| crystal | symmetry | functional | result |
|---|---|---|---|
| mullite-type Al₄Bi₂O₉ | - | PET-OMAD-S (machine-learned potential) | cell volume 357.8 Å³; number of formula units Z 2 |
| cubic Hf₃MgN₄ | Pm3̄m, cubic | BLYP | volume of the unit cell 93.77 Å³; number of atoms in the cell 8 |